Simulation summary

Crystal; Space group; Method; Average Bader volume per Sc atom [Å3]; Average Bader volume per Hf atom [Å3]; Average Bader volume per Rh atom [Å3]; Average Bader volume per Zn atom [Å3]
Sc-Hf-Rh-Zn compound Sc2HfRh4Zn; R-3m; r2SCAN meta-GGA; 9.7; 12.7; 20.4; 13.1